First-principles data

Within PET-OMat-S (machine-learned potential), Pb2FeSbO6 (#225) (remark: not the ground state) is found to have a shear modulus (Hill average) of 73.85 GPa, a Young's modulus (Hill average) of 190.2 GPa, an elastic constant C11 of 228.7 GPa, an elastic constant C12 of 110.0 GPa, an elastic constant C44 of 85.45 GPa and a Poisson's ratio (Hill average) of 0.288. Sc2SbTe (R-3m) was studied in PET-OMat-S (machine-learned potential), where its shear modulus (Hill average) equals 31.61 GPa, its Young's modulus (Hill average) equals 81.13 GPa, its elastic constant C11 equals 103.6 GPa, its elastic constant C12 equals 36.42 GPa, its elastic constant C13 equals 48.78 GPa and its elastic constant C33 equals 86.97 GPa. Within rVV10, K2Li4BiAs (Pmm2) is found to have a shear modulus (Hill average) of 11.05 GPa, a Young's modulus (Hill average) of 27.55 GPa, a highest zone-centre vibration of the computed cell of 410.9 cm⁻¹, an energy of mixing from KLi2As and KLi2Bi in the Pmmn structure of 11.12 meV/atom, a Poisson's ratio (Hill average) of 0.247 and a longitudinal speed of sound in a polycrystal of 3.269 km/s. Within PET-MAD-S 1.6 (machine-learned potential), Sn2Ge3S2Se3 (#160) (remark: doubtful: the cell is unstable against strain in DFT) is found to have a shear modulus (Hill average) of 17.32 GPa, a Young's modulus (Hill average) of 42.69 GPa, an elastic constant C11 of 72.96 GPa, an elastic constant C12 of 20.99 GPa, an elastic constant C13 of 22.87 GPa and an elastic constant C33 of 20.19 GPa. Within SevenNet-0 (machine-learned potential), ErFeC2 (#38) is found to have a shear modulus (Hill average) of 60.56 GPa, a Young's modulus (Hill average) of 161.5 GPa, a Poisson's ratio (Hill average) of 0.334, a longitudinal speed of sound in a polycrystal of 5.323 km/s, a transverse speed of sound in a polycrystal of 2.659 km/s and an elastic Debye temperature of 388.2 K. LiGaSe2 (#115) was studied in DFT (PBEsol), where its shear modulus (Hill average) equals 17.00 GPa, its Young's modulus (Hill average) equals 44.87 GPa, its elastic constant C11 equals 90.51 GPa, its elastic constant C12 equals 13.10 GPa and its elastic constant C13 equals 28.57 GPa. Hf3Ga5 (#47) was studied in SevenNet-l3i5 (machine-learned potential), where its shear modulus (Hill average) equals 27.45 GPa, its Young's modulus (Hill average) equals 75.83 GPa, its Poisson's ratio (Hill average) equals 0.381, its longitudinal speed of sound in a polycrystal equals 3.741 km/s, its transverse speed of sound in a polycrystal equals 1.639 km/s and its elastic Debye temperature equals 210.4 K. Within PET-OMat-S+D3(BJ) (machine-learned potential), NpF3 (#176) is found to have a shear modulus (Hill average) of 18.27 GPa, a Young's modulus (Hill average) of 48.76 GPa, an elastic constant C11 of 58.01 GPa, an elastic constant C12 of 42.80 GPa, an elastic constant C13 of 31.41 GPa and an elastic constant C33 of 129.7 GPa.